When a substitutional Fe impurity at the Mg site (Fe(Mg)) in MoMg3N4 in Pmn2_1 (4b position, fractional coordinates 0.25, 0.33, 0.5) is calculated with r2SCAN with HSE06 band edges, the ZPL energy for hole capture by the 0 charge state is 2.49 eV, the E_rel (h⁺ capture at q = 0) is 0.43 eV, the ⟨ħω⟩ (h⁺ capture, initial q = 0) is 81 meV and the photoluminescence peak energy for radiative recombination of a valence-band hole with the defect in charge state 0 is 2.05 eV.
When a F monovacancy (V(F)) in tetragonal lanthanum oxyfluoride in P4/nmm is calculated with r2SCAN with HSE06 band edges (remark: further charges may be stable), the ZPL energy for hole capture by the 0 charge state is 4.20 eV.
We ran r2SCAN with HSE06 band edges on a substitutional Co impurity at the Nb site (Co(Nb)) in scheelite yttrium niobate (remark: further charges may be stable) and found that its zero-phonon energy for electron capture at a centre of charge -1 is 2.88 eV, its Franck–Condon relaxation energy on electron trapping by the -1 charge state is 0.89 eV, its average phonon energy ⟨ħω⟩ for electron trapping at a defect of charge -1 is 66 meV, its Huang–Rhys factor S (lower bound, electron capture, q = -1) is 13.6, its classical NMP barrier (e⁻ capture, initial charge state -1) is 1.11 eV and its free-to-bound emission peak (radiative electron capture, initial q = -1) is 1.99 eV.
We ran r2SCAN with HSE06 band edges on a Rb self-interstitial (Rb(i)) in PdRb2F6 in Fm-3m (remark: further charges may be stable) and found that its ZPL energy for hole capture by the 0 charge state is 2.48 eV, its E_rel (h⁺ capture at q = 0) is 1.43 eV, its ⟨ħω⟩ (h⁺ capture, initial q = 0) is 47 meV, its Huang–Rhys factor (lower bound) for hole capture in the 0 charge state is 30.8, its classical energy barrier for hole capture by multiphonon emission at charge 0 is 0.19 eV and its photoluminescence peak energy for radiative recombination of a valence-band hole with the defect in charge state 0 is 1.04 eV.
We ran r2SCAN with HSE06 band edges on a substitutional Ti impurity at the In site (Ti(In)) in indium gallium zinc oxide (ZnInGaO4) in R3m (remark: further charges may be stable) and found that its ZPL energy for hole capture by the 0 charge state is 2.80 eV, its E_rel (h⁺ capture at q = 0) is 0.75 eV, its ⟨ħω⟩ (h⁺ capture, initial q = 0) is 65 meV, its Huang–Rhys factor (lower bound) for hole capture in the 0 charge state is 11.7, its classical energy barrier for hole capture by multiphonon emission at charge 0 is 1.39 eV and its photoluminescence peak energy for radiative recombination of a valence-band hole with the defect in charge state 0 is 2.05 eV.
We ran r2SCAN+rVV10 with HSE06 band edges on a substitutional vanadium impurity at the Sc site in InScS3 in Cmc2_1 and found that its ZPL energy for hole capture by the -1 charge state is 1.46 eV, its E_rel (h⁺ capture at q = -1) is 0.27 eV, its ⟨ħω⟩ (h⁺ capture, initial q = -1) is 35 meV, its Huang–Rhys factor (lower bound) for hole capture in the -1 charge state is 7.7, its classical energy barrier for hole capture by multiphonon emission at charge -1 is 1.32 eV and its photoluminescence peak energy for radiative recombination of a valence-band hole with the defect in charge state -1 is 1.19 eV.
When a substitutional O impurity at the N site (O(N)) in C10H8N6Se2Zn in Cmce (Wyckoff site 8f, x = 0, y = 0.1, z = 0.86) is calculated with r2SCAN+rVV10 with HSE06 band edges, the ZPL energy for hole capture by the 0 charge state is 2.10 eV, the E_rel (h⁺ capture at q = 0) is 1.45 eV, the ⟨ħω⟩ (h⁺ capture, initial q = 0) is 69 meV, the Huang–Rhys factor (lower bound) for hole capture in the 0 charge state is 21.1 and the classical energy barrier for hole capture by multiphonon emission at charge 0 is 0.07 eV.
When interstitial O in wolframite-type MgWO4 in P2/c is calculated with r2SCAN with HSE06 band edges, the ZPL energy for hole capture by the -2 charge state is 3.09 eV, the E_rel (h⁺ capture at q = -2) is 1.38 eV, the ⟨ħω⟩ (h⁺ capture, initial q = -2) is 51 meV, the Huang–Rhys factor (lower bound) for hole capture in the -2 charge state is 27.1, the classical energy barrier for hole capture by multiphonon emission at charge -2 is 0.53 eV and the photoluminescence peak energy for radiative recombination of a valence-band hole with the defect in charge state -2 is 1.71 eV.
When interstitial H in AlSiO3 in P-31m is calculated with r2SCAN with HSE06 band edges, the zero-phonon energy for electron capture at a centre of charge 0 is 3.44 eV, the Franck–Condon relaxation energy on electron trapping by the 0 charge state is 1.48 eV, the average phonon energy ⟨ħω⟩ for electron trapping at a defect of charge 0 is 97 meV, the Huang–Rhys factor S (lower bound, electron capture, q = 0) is 15.3, the classical NMP barrier (e⁻ capture, initial charge state 0) is 0.65 eV and the free-to-bound emission peak (radiative electron capture, initial q = 0) is 1.96 eV.
We ran r2SCAN with HSE06 band edges on a Mg self-interstitial (Mg(i)) in Mg3Rb4H10 in Cmce (remark: further charges may be stable) and found that its ZPL energy for hole capture by the +1 charge state is 3.00 eV, its E_rel (h⁺ capture at q = +1) is 2.04 eV, its ⟨ħω⟩ (h⁺ capture, initial q = +1) is 74 meV and its classical energy barrier for hole capture by multiphonon emission at charge +1 is 0.11 eV.
We ran r2SCAN with HSE06 band edges on a substitutional Zr impurity at the Sc site (Zr(Sc)) in GaSc3O6 in R-3 (remark: further charges may be stable) and found that its ZPL energy for hole capture by the 0 charge state is 5.43 eV, its E_rel (h⁺ capture at q = 0) is 0.79 eV, its ⟨ħω⟩ (h⁺ capture, initial q = 0) is 76 meV, its Huang–Rhys factor (lower bound) for hole capture in the 0 charge state is 10.5, its classical energy barrier for hole capture by multiphonon emission at charge 0 is 6.75 eV and its photoluminescence peak energy for radiative recombination of a valence-band hole with the defect in charge state 0 is 4.63 eV.
We ran r2SCAN with HSE06 band edges on an O self-interstitial (O(i)) in PtSm2BaO5 in P4/mbm (remark: further charges may be stable) and found that its zero-phonon energy for electron capture at a centre of charge 0 is 2.40 eV, its Franck–Condon relaxation energy on electron trapping by the 0 charge state is 0.86 eV, its average phonon energy ⟨ħω⟩ for electron trapping at a defect of charge 0 is 64 meV, its Huang–Rhys factor S (lower bound, electron capture, q = 0) is 13.3, its classical NMP barrier (e⁻ capture, initial charge state 0) is 0.69 eV and its free-to-bound emission peak (radiative electron capture, initial q = 0) is 1.54 eV.
We ran r2SCAN with HSE06 band edges on Cl on O's site in HfZr3O8 in I-42m (site 8i at 0.25 0.25 0.85) and found that its ZPL energy for hole capture by the -1 charge state is 4.79 eV, its E_rel (h⁺ capture at q = -1) is 0.77 eV, its ⟨ħω⟩ (h⁺ capture, initial q = -1) is 56 meV, its Huang–Rhys factor (lower bound) for hole capture in the -1 charge state is 13.7, its classical energy barrier for hole capture by multiphonon emission at charge -1 is 5.24 eV and its photoluminescence peak energy for radiative recombination of a valence-band hole with the defect in charge state -1 is 4.02 eV.
When an As monovacancy (V(As)) in CdMgSi2As4 in I-4 is calculated with r2SCAN with HSE06 band edges, the zero-phonon energy for electron capture at a centre of charge 0 is 1.08 eV, the Franck–Condon relaxation energy on electron trapping by the 0 charge state is 0.28 eV, the average phonon energy ⟨ħω⟩ for electron trapping at a defect of charge 0 is 29 meV, the Huang–Rhys factor S (lower bound, electron capture, q = 0) is 9.5, the classical NMP barrier (e⁻ capture, initial charge state 0) is 0.59 eV and the free-to-bound emission peak (radiative electron capture, initial q = 0) is 0.81 eV.
We ran r2SCAN with HSE06 band edges on a substitutional Ni impurity at the Sr site (Ni(Sr)) in tausonite (strontium titanate) (remark: The perfect crystal gains by a distortion that a defect or a carrier set off in another calculation, so it is probably unstable at 0 K, and these numbers are for the undistorted form) and found that its zero-phonon energy for electron capture at a centre of charge +1 is 1.74 eV and its Franck–Condon relaxation energy on electron trapping by the +1 charge state is 1.66 eV.
When a substitutional Sc impurity at the Mg site (Sc(Mg)) in magnesium cyanamide (MgCN2) in R-3m is calculated with r2SCAN with HSE06 band edges (remark: further charges may be stable), the ZPL energy for hole capture by the -1 charge state is 3.69 eV, the E_rel (h⁺ capture at q = -1) is 1.66 eV, the ⟨ħω⟩ (h⁺ capture, initial q = -1) is 88 meV, the Huang–Rhys factor (lower bound) for hole capture in the -1 charge state is 18.9, the classical energy barrier for hole capture by multiphonon emission at charge -1 is 0.62 eV and the photoluminescence peak energy for radiative recombination of a valence-band hole with the defect in charge state -1 is 2.03 eV.